Calculated properties

HgI3PZn2 in No. 6 / TASK / electron effective mass: 0.26 m₀